DFT results

With r²SCAN, we obtain for TiIr (Cmcm) an avg. Bader vol. (Ti) of 9.0 Å3 and an avg. Bader vol. (Ir) of 21.6 Å3.

Calculations on La2FeAuC (P4/mmm) with r²SCAN yield an optical dielectric constant (real part, 633 nm) of -1.0 and an imaginary part of the dielectric function at 633 nm of 16.

Calculations on the (110) surface of chalcopyrite LiGaTe2 (I-42d) with HSE06, as a correction to r2SCAN+rVV10 yield a surface IP (HSE06) of 5.85 eV and a surface hybrid-functional (HSE06) electron affinity at the most stable facet of 3.43 eV.

Calculations on WIrCo2 (Cmcm) (-1.6% biaxial strain in the (010) plane) with PBEsol yield a magnetic moment per atom of 0.11 μB/atom.

With r2SCAN+U, we obtain for CrV3O8 (Cm) a C11 of 300 GPa, a C12 of 107 GPa, a C13 of 96.6 GPa, a C22 of 355 GPa, a C23 of 97.3 GPa and a C33 of 304 GPa.

Calculations on Nb2PS10 (P2_12_12) with r2SCAN+D4 yield an E_form of -0.70 eV/atom.

Calculations on Gd3Sb5O12 (I-43m) with r²SCAN yield a ratio of bulk modulus to shear modulus of 1.52, a compressional wave velocity of 4.42 km s⁻¹, a transverse acoustic velocity of 2.62 km s⁻¹, an average speed of sound of 2.90 km s⁻¹, a Debye temperature of 342 K and a theoretical minimum κL of 0.84 W/m·K.

Calculations on mobile electrons in Hf3Ir5B2 (P4/mbm) with r2SCAN with spin–orbit coupling (remark: The undoped crystal's own electrons and holes change the coefficient by 10 μV/K or more up to 10²¹ per cm³ at 300 K, up to 10²¹ at 600 K and up to 10²¹ at 900 K, and the second set's often at heavier doping and lower temperature too. Those values hang on the overlap, and on giving electrons and holes the same relaxation time. r2SCAN can close a real gap. HSE06 gives these bands no gap) yield a S (300 K, doping 1e+18 cm⁻³) of 0 uV/K, a S (300 K, doping 1e+19 cm⁻³) of 0 uV/K, a S (300 K, doping 1e+20 cm⁻³) of 0 uV/K and a S (300 K, doping 1e+21 cm⁻³) of 0 uV/K.

With LDA, we obtain for Ni2Sn2Sb (P-1) a density of states within about 0.4 eV of the Fermi energy of 0.452 states/eV per atom.

With r2SCAN+rVV10, we obtain for KNa2HfCl8 (P2/m) a magnetic moment per atom of 0.00 μB/atom.

Calculations on Mg2SnSiN4 (I-42m) (under uniaxial strain of -1.5% in the [100] direction) with r²SCAN yield a wavenumber of the lowest-lying optical phonon at the Brillouin zone centre (negative if imaginary) of 209.2 1/cm, a ⟨ε∞⟩ of 4.928 and a n∞ (orientational average) of 2.220.

Calculations on Ti6MoZn5 (Cmmm) with r²SCAN yield an electric field gradient Vzz at Mo of -1.28 ×10²¹ V/m², an electric field gradient asymmetry η at the molybdenum nucleus of 0.60, a magnitude of e²qQ/h at the Mo site of 0.680 MHz and a maximum molybdenum nuclear quadrupole resonance (NQR) frequency of 0.192 MHz.

Calculations on amorphous Al54B26Si20 oxynitride with 50% N with r2SCAN+rVV10 (remark: a learned potential made the glass) yield a harmonic vibrational heat capacity per unit mass at 500 K of 1.05 kJ/(kg K) and a harmonic vibrational heat capacity per unit mass at 600 K of 1.12 kJ/(kg K).

With r²SCAN, we obtain for CaAu6Bi2 (P3m1) a theoretical band-gap energy (incl. SOC) of 0.00 eV.

Calculations on amorphous B65N35 (density 2.160 g/cm³) with r2SCAN with HSE06's shift (remark: a learned potential made the glass; this method failed a lab check: refractive index) yield a refractive index n at λ = 633 nm of 2.603.

Calculations on Ni3Au4 (I4/mmm) with r²SCAN (remark: the magnetic order is undecided) yield a largest site-resolved magnetic moment of 0.74 μB, a volume magnetization μ0M of 0.13 T, an absolute spin polarisation at the Fermi level of 23 % and a lowest energy among non-FM spin configurations, referenced to FM of 1 meV per magnetic atom.

With r2SCAN+rVV10, we obtain for Cs2PbPdCl6 (Fm-3m) an average Cs Bader charge of 0.88 e, an average Pb Bader charge of 1.32 e, an average Pd Bader charge of 0.85 e and an average Cl Bader charge of -0.66 e.

Calculations on Ba2Pt4SnBi3 (P-4m2) with r2SCAN+rVV10 yield a bare Drude plasma energy of 3.96 eV, a minimum unscreened plasma energy over polarizations of 2.27 eV, a lowest plasmon energy of 11.33 eV, a plasmonic quality factor −ε1/ε2 at 633 nm of 0.29, an αs (opaque sample) of 44 % and a VLT (10 nm film) of 36 %.

Calculations on the (230) surface of Y11Ag4In9 (Cmmm) with r²SCAN yield a WF of 3.78 eV.

With r²SCAN, we obtain for Rb2NaCo(CN)6 (P2_1/c) a Co rms displacement from equilibrium along a, ⟨u_a²⟩^(1/2), at 298 K of 0.132 angstrom, a √⟨u_b²⟩ of Co at 298 K of 0.122 angstrom, a 298 K rms displacement ⟨u_c²⟩^(1/2) of cobalt atoms of 0.128 angstrom, a C rms displacement from equilibrium along a, ⟨u_a²⟩^(1/2), at 298 K of 0.151 angstrom, a √⟨u_b²⟩ of C at 298 K of 0.143 angstrom and a 298 K rms displacement ⟨u_c²⟩^(1/2) of carbon atoms of 0.149 angstrom.

Calculations on SrGaH5 (P21) with HSE06 yield a theoretical smallest direct gap of 4.251 eV.

With r²SCAN, we obtain for HfTa3Ni2 (Fmm2) a C44 of 53.7 GPa, a C55 of 68.4 GPa and a C66 of 68.1 GPa.

With r²SCAN, we obtain for Ir2Pt3 (R-3m) a density of states within about 0.2 eV of the Fermi energy of 1.234 states/eV per atom.

Calculations on O vacancy in AgCd2AlO4 (I-42m) (in equilibrium with the phases into which the crystal would decompose) with r2SCAN with HSE06 band edges (remark: further charges may be stable) yield a charge-state 0 formation energy (EF at the VB maximum) of 2.35 eV.

Calculations on C10H14MnN4O8 (P-1) with r2SCAN+rVV10 yield a first-neighbor distance r(O–H) of 0.97 angstrom, a first-neighbor distance r(C–H) of 1.08 angstrom, a first-neighbor distance r(C–O) of 1.25 angstrom, a smallest nitrogen–nitrogen separation d_min of 1.32 angstrom, a first-neighbor distance r(C–N) of 1.33 angstrom and a first-neighbor distance r(Mn–O) of 2.13 angstrom.

Calculations on Zr2Ni6Zn (P-3m1) with r²SCAN yield a ρλ along the worst axis of 19.2 ×10⁻¹⁶ Ω m².

Calculations on KBeAs (P-6m2) with MACE-MPA-0 (machine-learned potential) (remark: without LO-TO splitting) yield a highest optical phonon frequency at Γ of 499 1/cm.

Calculations on K3Dy3US8 (R-3m) with r2SCAN+rVV10 (remark: 4f levels left out) yield a hull distance of 16 meV per atom, a calculated density of 4.48 g/cc and a total magnetization excluding 4f moments of 0.00 μB per formula unit.

Calculations on AmTl9Po6 (I4/m) with r2SCAN+rVV10 yield a volume magnetization μ0M of 0.13 T and a spin polarization of the density of states at the Fermi level of 74 %.

Calculations on Cd3Zn2STe4 (R3m) with Stillinger-Weber (force field) yield a Hill-averaged shear modulus GH of 22.70 GPa, an E_Hill of 59.14 GPa, a second-order elastic constant C11 of 82.14 GPa, a second-order elastic constant C12 of 34.38 GPa, a second-order elastic constant C13 of 32.60 GPa and a second-order elastic constant C33 of 86.62 GPa.

Calculations on TaMn4Ni15 (P4/mmm) with r²SCAN yield a plasma energy of 3.13 eV, a r.m.s. Fermi speed of 3.03 ×10⁵ m/s, a product of resistivity and mean free path of 18.8 ×10⁻¹⁶ Ω m², a smallest intraband plasma frequency of 2.38 eV, a largest principal value of ωp of 3.44 eV and a resistivity scaling figure of merit ρλ for the best axis of 15.6 ×10⁻¹⁶ Ω m².

With r2SCAN+rVV10, we obtain for C9H11N3O2S (P-1) a me* (DOS) of 6.3 m0, an effective density of states in the conduction band at 300 K of 4e+20 per cm³, an energy separation between the two lowest conduction bands of 0.01 eV, a hole eff. mass of 3.7 m0, a valence-band density-of-states effective mass of 5.4 m0 and an effective density of states for holes at T = 300 K of 3.2e+20 per cm³.